Computed values

Sr4Te3O (Pm-3m); PBE; atomic volume: 34.4 A^3/atom